Simulation summary

Within DFT (PBEsol), Ca5Si3 in #140 is found to have a unit cell volume (32 atoms) of 834.6 Å³.